DFT results

Formula	Space group	Functional	Antiferromagnetic transition temperature [K]	Magnetic ordering temperature in the mean-field approximation [K]	Paramagnetic Curie–Weiss temperature [K]	Total magnon bandwidth W_mag [meV]	Highest magnon speed [km/s]	experiment
PbCuTe2O7	Pbcm	r2SCAN+U	8.8	48	-55	27	21	-
K2Mn3V2O8(OH)2	C2/m	r2SCAN+U	40	171	-163	16	4.5	Néel temperature 50 K